Simulation summary

orthorhombic GaCuSeS [I2$_1$2$_1$2$_1$, No. 24], Ga-on-Cu antisite, at the chemical potential limit most favorable to the defect / r2SCAN with HSE06 band edges / energy of formation for net charge +2 with the electron chemical potential at the VBM: -0.38 eV / energy of formation for net charge 0 with the electron chemical potential at the VBM: 2.09 eV
inverse spinel magnesium gallium oxide [Imma, No. 74], substitutional Cl on the O site, 8i site, fractional coordinates 0.24, 0.25, 0.0, growth regime where this defect forms most readily / r2SCAN with HSE06 band edges (remark: further charges may be stable) / energy of formation for net charge +1 with the electron chemical potential at the VBM: -1.28 eV / energy of formation for net charge 0 with the electron chemical potential at the VBM: 3.23 eV
amorphous Lu$_{0.6}$B$_{0.4}$O$_{1.5}$ deposited on GaN / r2SCAN with hybrid band edges (remark: a learned potential made the glass; this method failed a lab check: barrier for electrons) / ΔE$_c$ (barrier for electrons): 2.671 eV
Ca6AgZn2 [Immm] / r2SCAN / magnetic moment: 0.03 μ_B/atom
largely disordered Al$_3$Ti electrode on amorphous HfO$_2$, interfacial oxygen 7 nm⁻² / r2SCAN with HSE06 band edges (remark: a learned potential made the glass; doubtful) / E$_F$ − E$_v$ at the interface: 4.40 eV
KHgSbS3 [C2/c] / HSE06 / optical dielectric constant: 5.65 / index of refraction (n): 2.38 / birefringence: 0.120 / normal-incidence reflectivity from ε$_∞$: 0.166 / electronic dipole polarizability: 23.0 Å³ per formula unit
triclinic palladium copper silicide (Pd$_4$Cu$_5$Si) [P-1, No. 2] / r2SCAN / average interband contribution to Im(ε) in the 800–2500 nm range: 38
rhombohedral Mn$_3$Fe$_2$Co$_2$ intermetallic [R3m, No. 160], -0.5% equibiaxial strain in (0001) / PBEsol / computed E$_g$: 0.00 eV
tetragonal FePd$_2$Zn intermetallic [P4/mmm, No. 123] / r2SCAN / average interband contribution to Im(ε) in the 800–2500 nm range: 25
Ba3UVS6 [R-3c], at 600 K / r2SCAN+rVV10 / 100 × F$_{cubic}$/F$_{harmonic}$ at classical thermal displacements: 26 / Γ$_{4ph}$ as a percentage of Γ$_{total}$ for heat-carrying phonons: 8 / coherences' conductivity κ$_C$ as a percentage of total lattice thermal conductivity: 21
Mn2Ni9Ge [P4/mmm] / r2SCAN / saturation magnetization: 1.05 T / spin polarization at E$_F$: -28 %
orthorhombic La$_3$NS$_3$ [Pnma, No. 62], hole carriers / r2SCAN+SOC / Seebeck coefficient (1e+18 cm⁻³ doping, 900 K): 773 μV K⁻¹ / Seebeck coefficient (1e+19 cm⁻³ doping, 900 K): 576 μV K⁻¹ / Seebeck coefficient (1e+20 cm⁻³ doping, 900 K): 378 μV K⁻¹ / Seebeck coefficient (1e+21 cm⁻³ doping, 900 K): 188 μV K⁻¹
monoclinic neptunium americium oxide (NpAmO$_5$) [C2/c, No. 15] / r2SCAN / density of states effective mass for electrons: 3.6 m_0 / electron effective density of states (Nc) at 300 K: 1.7e+20 per cm³ / CB1–CB2 separation within the CBM spin channel: 0.22 eV / separation between the spin-up and spin-down conduction band minima: 1.22 eV / hole effective mass m$_p$*: 1.7 m_0 / hole DOS mass m$_{dh}$: 1.5 m_0
Ag2ZnSnS4 [P-42c] / MACE-MPA-0 (machine-learned potential) / elastic constant C$_{44}$: 24.10 GPa / isotropic Poisson ratio (VRH): 0.365 / longitudinal wave speed c$_L$ in a polycrystal: 3.910 km s⁻¹ / transverse sound velocity v$_t$ of the polycrystalline aggregate: 1.802 km s⁻¹ / θ$_D$^el: 210.6 K
C54 TiGe2 [Fddd], -0.5% uniaxial strain along [001] / PBEsol (remark: without LO-TO splitting) / highest phonon wavenumber at q = 0 (without LO–TO splitting): 323 cm-1
orthorhombic strontium cobalt palladium oxide (Sr$_2$CoPdO$_5$) [Cmc2$_1$, No. 36] / r2SCAN+U / fractional change in magnetic moment per fractional change in volume: -0.06 / bulk modulus −V(∂P/∂V): 78.0 GPa
Mn2PdAu [Pmmm] / r2SCAN+SOC / MCA constant: 0.66 MJ/m³ / MCA energy: 0.13 meV per magnetic atom
orthorhombic MoO$_3$ (100)/tetragonal CuBSe$_2$ (101) junction / r2SCAN+rVV10 / ideal work of separation: 0.542 J/m2 / minimum interfacial distance: 1.87 Å / interfacial dipole: 2.04 eV
a-Zr$_{0.67}$Ge$_{0.05}$Te$_{0.28}$O$_2$ / r2SCAN+rVV10 (remark: a learned potential made the glass) / material density: 5.34 g cm⁻³
orthorhombic CuCrO$_4$ (cupric chromate) [Cmcm, No. 63], (110)-oriented surface / PBEsol / work function: 7.73 eV
C28H28CdCl2N8 [P-1] / r2SCAN+rVV10 / C$_{24}$: 0.7 GPa / C$_{25}$: -1.0 GPa / C$_{26}$: -0.2 GPa / C$_{34}$: -3.3 GPa / C$_{35}$: -1.5 GPa / C$_{36}$: -2.4 GPa
hexagonal gallium antimonide (Ga$_2$Sb) [P6$_3$/mmc, No. 194], +1.2% uniaxial strain parallel to [0001] / LDA / density of states within about 0.2 eV of the Fermi energy: 0.414 states/eV per atom
Cr2FeNi [Pmmm] / r2SCAN / main component V$_{zz}$ of the EFG tensor at Fe: 0.81 ×10²¹ V/m² / electric field gradient asymmetry η at the iron nucleus: 0.17 / main component V$_{zz}$ of the EFG tensor at Ni: -2.64 ×10²¹ V/m² / electric field gradient asymmetry η at the nickel nucleus: 0.26 / Ni NQCC (absolute value): 10.3 MHz / highest NQR transition frequency for Ni: 5.22 MHz
α-Zr2O(PO4)2 [C2/m], electrons / HSE06+SOC / Seebeck coefficient (1e+18 cm⁻³ doping, 300 K): -640 μV K⁻¹ / Seebeck coefficient (1e+19 cm⁻³ doping, 300 K): -441 μV K⁻¹ / Seebeck coefficient (1e+20 cm⁻³ doping, 300 K): -244 μV K⁻¹ / Seebeck coefficient (1e+21 cm⁻³ doping, 300 K): -60 μV K⁻¹
NH4V(NH3)O(PO4) [P21] / r2SCAN+U+rVV10 / root-mean-square displacement of V along one axis at 298 K: 0.097 Å / root-mean-square displacement of P along one axis at 298 K: 0.090 Å / root-mean-square displacement of O along one axis at 298 K: 0.120 Å / root-mean-square displacement of N along one axis at 298 K: 0.120 Å / root-mean-square displacement of H along one axis at 298 K: 0.186 Å
M'-fergusonite holmium orthotantalate / r2SCAN / shortest Ta–O bond length: 1.87 Å / shortest Ho–O bond length: 2.27 Å
orthorhombic TiLaAsO$_2$ [Cmcm, No. 63], 600 K / r2SCAN / 100 × F$_{cubic}$/F$_{harmonic}$ at classical thermal displacements: 23 / Γ$_{4ph}$ as a percentage of Γ$_{total}$ for heat-carrying phonons: 16 / coherences' conductivity κ$_C$ as a percentage of total lattice thermal conductivity: 8
cubic SrSe (100)/cubic CaTe (100) junction / r2SCAN+rVV10 / ideal work of separation: 0.960 J/m2 / minimum interfacial distance: 3.03 Å / interfacial dipole: -0.887 eV
monoclinic tungsten vanadium nitride (WVN) [P2/m, No. 10] / mBEEF (remark: doubtful: it includes the strain energy of another functional's geometry) / ΔH$_f$: -0.45 eV per atom
monoclinic GeSi$_2$Se$_6$ [C2/c, No. 15] / r2SCAN+rVV10 / specific isochoric heat capacity c$_v$ at T = 298 K: 0.337 J/(g K)
tetragonal Cu$_2$AsS$_4$ [I-42m, No. 121] / r2SCAN / main component V$_{zz}$ of the EFG tensor at Cu: -0.26 ×10²¹ V/m² / electric field gradient asymmetry η at the copper nucleus: 0.00 / Cu NQCC (absolute value): 1.36 MHz / highest NQR transition frequency for Cu: 0.680 MHz / main component V$_{zz}$ of the EFG tensor at As: -0.75 ×10²¹ V/m² / electric field gradient asymmetry η at the arsenic nucleus: 0.00
trigonal Ge$_2$SiC [P3m1, No. 156] / PBEsol / V/N: 16.0 A^3/atom